Calculated properties

We ran DFT-r2SCAN on a (010) slab of Be1 Hf1 in Cmcm, no. 63 (top layer Hf, then Be) and found that its tensile surface stress averaged over directions is 2.0 N/m.
When a (114) slab of D023 HfAl3 (top layer HfAl3, then HfAl3) is calculated with DFT-r2SCAN, the tensile surface stress averaged over directions is 2.2 N/m.
We ran DFT-r2SCAN on the (10-11) surface of Mo3S3I in R-3 (ending in S over I) and found that its tensile surface stress averaged over directions is 0.2 N/m.
When the (01-12) surface of Chevrel-phase YMo6S8 in R-3 (ending in S over half a plane of S and Mo) is calculated with DFT-r2SCAN, the tensile surface stress averaged over directions is 1.0 N/m.
We ran DFT-r2SCAN on a (0001) slab of Ba6 Ni1 Pd1 in P-31c, no. 163 (top layer half a layer of Pd, then 3 Ba) and found that its tensile surface stress averaged over directions is -0.2 N/m.
When the (001) surface of NbO2 in I41/amd (ending in NbO2 over NbO2) is calculated with DFT-r2SCAN, the tensile surface stress averaged over directions is 1.4 N/m.
When a (100) slab of Pd1 Pt2 Sn1 in P4/mmm, no. 123 (top layer half a layer of PtPd, then PtSn) is calculated with DFT-r2SCAN, the tensile surface stress averaged over directions is 1.0 N/m.
When a (001) slab of As1 Cu3 S2 Se2 in C2, no. 5 (top layer half a layer of Cu, then Se) is calculated with DFT-r2SCAN, the tensile surface stress averaged over directions is -0.1 N/m.
We ran DFT-r2SCAN on the (110) surface of C15 LuFe2 in Fd-3m (ending in half a plane of Fe over LuFe) and found that its tensile surface stress averaged over directions is 0.7 N/m.
When a (21-30) slab of wurtzite HgSe in P63mc, no. 186 (top layer HgSe, then HgSe) is calculated with r2SCAN+rVV10, the tensile surface stress averaged over directions is 0.1 N/m.
We ran DFT-r2SCAN on a (10-10) slab of V2CP MAX phase in P63/mmc, no. 194 (top layer P (out of V2P), then 2 V (out of V2P) and 2 C) and found that its tensile surface stress averaged over directions is 2.2 N/m.
We ran DFT-r2SCAN on a (110) slab of C1 N1 Zr2 in P4/mmm, no. 123 (top layer C1 N1 Zr2, then C1 N1 Zr2) and found that its tensile surface stress averaged over directions is 3.0 N/m.